Simulation summary

GaHgSbTe (space group No. 31), temperature: 300, grain: 20; r2SCAN+rVV10; four-phonon contribution to the total scattering rate of heat-carrying phonons at room temperature (BTE, r2SCAN) 29.5 %; r2SCAN BTE mean free path Λ50 at 50% thermal conductivity accumulation at room temperature 13.7 nm
Mn₃Rb₂S₄ (space group No. 72), temperature: 300; r2SCAN+rVV10; four-phonon contribution to the total scattering rate of heat-carrying phonons at room temperature (BTE, r2SCAN) 14.0 %; r2SCAN BTE mean free path Λ50 at 50% thermal conductivity accumulation at room temperature 16.9 nm